Calculated properties

## La₃MnPd₁₂ in P4/mmm
r²SCAN results
volume: 17.7 Å³ per atom

## RhF₃(011̄2) with a CaAg(010) overlayer
r2SCAN+rVV10 results
remark: this method failed a lab check: work of separation
ideal work of separation: 3.07 J/m2

## Sr4Al6O12(SO4) in I-43m
r²SCAN results
stiffness coefficient c11: 117 GPa
stiffness coefficient c12: 72.8 GPa
stiffness coefficient c44: 43.0 GPa

## Rh₂Zn₃Ga₂ in C2/m
r²SCAN results
shortest Zn–Zn bond length: 2.59 Å
minimum rhodium–gallium bond distance d_min: 2.60 Å
minimum rhodium–zinc bond distance d_min: 2.62 Å

## SrSn(111) on a Cu₃VSe₄(110) substrate
r2SCAN+rVV10 with HSE06 band edges results
remark: this method failed a lab check: a barrier's change between two metals on one substrate
φBn: 0.363 eV
φBp: 1.33 eV

## Ni₆CuZn in P6̄m2
r²SCAN results
volume: 10.9 Å³ per atom

## Li₂ReO₃ in R3̄c
r2SCAN shifted to the HSE06 gap results
calculated absorption edge offset above Eg: 0.26 eV
direct absorption edge (α = 10 μm⁻¹): 2.86 eV
α_direct at λ = 589 nm: 0.00 per μm
ideal PCE at 0.5 μm absorber thickness (direct transitions only): 6.4 %

## Ca₃Zn₂Si₃ in Cmcm
r²SCAN results
interband contribution to ε2 at 3 eV: 12
interband contribution to ε2 at 5 eV: 7.0

## Cu2VO4 in I41/amd
r²SCAN results
maximum atomic magnetic moment μ_max: 0.41 Bohr magnetons
μ_0M_s: 0.15 T
Fermi-level spin polarization magnitude: 100 %
E(lowest non-FM order) − E(FM): 7 meV per magnetic atom

## ZrSnS3 in Pnma, Zr on Sn's site
r2SCAN+rVV10 with HSE06 band edges results
remark: further charges may be stable
number of unpaired electrons in the +2 charge state: 0.00
number of unpaired electrons in the +1 charge state: 1

## Ta2Ni3S8 in Pbam, interstitial H
r2SCAN with HSE06 band edges results
remark: further charges may be stable
number of unpaired electrons in the +1 charge state: 0.00
number of unpaired electrons in the 0 charge state: 1

## Si₃H₁₂GaN in R3m
r2SCAN+D3(BJ) results
remark: doubtful: two programs disagree under rVV10
minimum optical phonon frequency ω_min at the Γ point (imaginary modes negative): -124.1 cm-1

## CaCdGe₂As₄ in I4̄
r²SCAN results
G-modulus: 10 GPa
elastic modulus: 28 GPa

## W₂OF₈ in P2/c
r2SCAN+U+rVV10 shifted to the HSE06 gap results
calculated absorption edge offset above Eg: 0.01 eV
direct absorption edge (α = 10 μm⁻¹): 2.50 eV
α_direct at λ = 589 nm: 1.4 per μm
ideal PCE at 0.5 μm absorber thickness (direct transitions only): 16.3 %

## diruthenium phosphide (Ru₂P) in P6̄2m
r²SCAN results
minimum ruthenium–phosphorus bond distance d_min: 2.23 Å

## RbAgRhCl₆ in P312
r2SCAN+rVV10 results
net spin moment: 0.11 μB per atom